trigonal Li₃Pd₂CuH₉ (space group #164), spin-orbit: if heavy by r²SCAN with the coupling to phonons => Sommerfeld constant from r2SCAN with any spin-orbit coupling correction included 6.15 mJ/(mol K²)
V3S (space group I-42m) by r²SCAN with the coupling to phonons => Sommerfeld constant from r2SCAN with any spin-orbit coupling correction included 11.86 mJ/(mol K²)
orthorhombic Sr₃Ni₂Cu₄P₆ (space group #71) by r²SCAN with the coupling to phonons => Sommerfeld constant from r2SCAN with any spin-orbit coupling correction included 17.45 mJ/(mol K²)
ZrGe (space group Cmcm), spin-orbit: if heavy by r²SCAN with the coupling to phonons => Sommerfeld constant from r2SCAN with any spin-orbit coupling correction included 1.66 mJ/(mol K²)
BaGeSi (space group I41md), spin-orbit: if heavy by r²SCAN with the coupling to phonons => Sommerfeld constant from r2SCAN with any spin-orbit coupling correction included 3.88 mJ/(mol K²)
tetragonal YHfPt₆ (space group #123) by Eliashberg theory (on r²SCAN's linear response, with PBEsol's spin-orbit correction) => Sommerfeld constant from r2SCAN with any spin-orbit coupling correction included 10.28 mJ/(mol K²), superconducting transition temperature from anisotropic Eliashberg theory in r2SCAN, including any correction for spin-orbit coupling 0.0 K, λe-ph 0.19, isotropic Eliashberg Tc 0.0 K, r2SCAN λ⟨ω²⟩ with spin-orbit correction where applied 34 meV², logarithmic average phonon frequency ω_log in r2SCAN, including any spin-orbit correction 11.9 meV
hexagonal LaPt₆B₂ (space group #191) by Eliashberg theory (on r²SCAN's linear response, with PBEsol's spin-orbit correction) => Sommerfeld constant from r2SCAN with any spin-orbit coupling correction included 8.18 mJ/(mol K²), superconducting transition temperature from anisotropic Eliashberg theory in r2SCAN, including any correction for spin-orbit coupling 0.0 K, r2SCAN electron-phonon coupling constant λ including any spin-orbit correction 0.23, r2SCAN superconducting transition temperature from isotropic Eliashberg theory including any spin-orbit correction 0.0 K, product λ⟨ω²⟩ of EPC constant and mean square phonon frequency 170.4 meV², logarithmic average phonon frequency ω_log in r2SCAN, including any spin-orbit correction 13.0 meV
Ni2GaGe (space group Fm-3m), spin-orbit: if heavy by r²SCAN with the coupling to phonons => Sommerfeld constant from r2SCAN with any spin-orbit coupling correction included 6.26 mJ/(mol K²)
tetragonal ZrNbN (space group #123), spin-orbit: if heavy by r²SCAN with the coupling to phonons => Sommerfeld constant from r2SCAN with any spin-orbit coupling correction included 5.53 mJ/(mol K²)
Li4YP2 (space group R-3m) by r²SCAN with the coupling to phonons => Sommerfeld constant from r2SCAN with any spin-orbit coupling correction included 4.75 mJ/(mol K²)
Li2MgB2 (space group R-3m), spin-orbit: if heavy by r²SCAN with the coupling to phonons => Sommerfeld constant from r2SCAN with any spin-orbit coupling correction included 3.43 mJ/(mol K²)
rock-salt ScSe (space group #225), spin-orbit: if heavy by r²SCAN with the coupling to phonons => Sommerfeld constant from r2SCAN with any spin-orbit coupling correction included 7.05 mJ/(mol K²)
cubic CaIn₇ (space group #225) by r²SCAN with the coupling to phonons => Sommerfeld constant from r2SCAN with any spin-orbit coupling correction included 20.43 mJ/(mol K²)
tetragonal Mg₂TiIn₄ (space group #139) by r²SCAN with the coupling to phonons => Sommerfeld constant from r2SCAN with any spin-orbit coupling correction included 5.95 mJ/(mol K²)
monoclinic Zr₃TiN₄ (space group #12) by r²SCAN with the coupling to phonons => Sommerfeld constant from r2SCAN with any spin-orbit coupling correction included 12.62 mJ/(mol K²)
rhombohedral Ga₂Al₃ (space group #166), spin-orbit: if heavy by r²SCAN with the coupling to phonons => Sommerfeld constant from r2SCAN with any spin-orbit coupling correction included 6.79 mJ/(mol K²)